Simulation summary

KCaBO3 in C2/m
functional: r²SCAN
Vzz(Ca): 2.70 ×10²¹ V/m²
asymmetry parameter of the electric field gradient at Ca: 0.10
absolute value of the nuclear quadrupole coupling constant of calcium: 2.66 MHz
highest nuclear quadrupole resonance frequency of calcium: 0.569 MHz
Vzz(B): 2.65 ×10²¹ V/m²
asymmetry parameter of the electric field gradient at B: 0.02

Zn₃MnO₄ in #121
functional: r2SCAN+U
energy separation to the next valence band of the same spin: 0.00 eV

Cm₂PoS₂ in #164
functional: r2SCAN+rVV10
largest sphere-integrated spin magnetisation: 6.68 μB

YZr₃N₄ in #221
functional: r2SCAN with the coupling to phonons
Sommerfeld coefficient γ (r2SCAN, SOC-corrected where applicable): 9.08 mJ/(mol K²)

CaIn₃Bi₂ in #15
functional: HSE12
density of electronic states g(E) within roughly 0.4 eV on either side of the Fermi level: 0.339 states/eV per atom

K2HgSnTe2Se2 in Fmm2
functional: r2SCAN+rVV10
Vzz(K): 1.35 ×10²¹ V/m²
asymmetry parameter of the electric field gradient at K: 0.53
absolute value of the nuclear quadrupole coupling constant of potassium: 1.97 MHz
highest nuclear quadrupole resonance frequency of potassium: 1.03 MHz
Vzz(Sn): 2.76 ×10²¹ V/m²
asymmetry parameter of the electric field gradient at Sn: 0.54

CoGe₂ in #140
functional: r²SCAN
modulus of rigidity (G): 80.0 GPa
Young's modulus E: 202 GPa
transverse contraction ratio: 0.26
volumetric mass density: 8.25 g/cm³
bulk modulus under hydrostatic loading: 143 GPa
universal anisotropic index: 0.53
observed: CoGe2 (face-centered orthorhombic): density 7.5 g/cm³

BaCa6Mg in R-3m
functional: r²SCAN
average Ba Bader charge: 0.54 e
average Ca Bader charge: 0.29 e
average Mg Bader charge: -2.30 e

Mg₂Cu₉In in #166
functional: r²SCAN
spectral width of the hyperbolic regime: 0.00 eV
⟨ε2^inter⟩ (800–2500 nm): 33

Zn₃Al₂Sn₃N₈ in #7
functional: DD-RSH-CAM with spin-orbit coupling
calculated bandgap: 2.32 eV

alpha-Al₂O₃, zinc-vacancy pair (Zn_Al–Va_Al)
functional: r²SCAN
remark: Zn_Al–v_Al(+1) can rearrange into a lower defect; Zn_Al–v_Al can rearrange into a lower defect; the host may rearrange around v_Al(+1); v_Al can rearrange into a lower defect
complex binding energy for Zn_Al⁰ + Va_Al¹⁺ ⇌ (Zn_Al–Va_Al)¹⁺ (positive = bound): 0.35 eV

CaBe₂Te₃ in #9, temperature: 300
functional: HSE
phonon thermal conductivity in the direction of highest conductivity at 300 K from HSE06 Boltzmann transport calculations: 2.99 W/(m·K)
directionally averaged lattice thermal conductivity κL of the isotopically pure crystal at 300 K from the HSE06 phonon BTE: 2.59 W/(m·K)
proportion of heat-carrying phonon scattering due to 4-phonon interactions at 300 K (Peierls-Boltzmann equation, HSE06 hybrid functional): 4.6 %
HSE06 BTE mean free path Λ50 at 50% thermal conductivity accumulation at 300 K: 61.6 nm
a-axis lattice thermal conductivity at 300 K (BTE, HSE06): 2.41 W/(m·K)
lattice contribution to the thermal conductivity along b at 300 K (Boltzmann transport, HSE06 hybrid functional): 2.28 W/(m·K)

Sc₂Ti₂Ge₂N (100) surface in #139, film thickness 10.0 Å
functional: HSE
vacuum work function: 3.68 eV

Sm3Au3Bi4 in I-43d, Sm on Au's site
functional: r2SCAN+rVV10 with HSE06 band edges
remark: 4f levels left out
(2+/1+) level relative to the valence band maximum: 0.31 eV
(2+/1+) level's depth below the conduction band minimum: 0.46 eV
(1+/0) level relative to the valence band maximum: 0.67 eV
(1+/0) level's depth below the conduction band minimum: 0.10 eV

C30H22Cl6N6Pd in P-1
functional: HSE
calculated bandgap: 2.42 eV

LaAuSe in #129
functional: r2SCAN+rVV10
N(EF) with SOC: 0.16 per eV per atom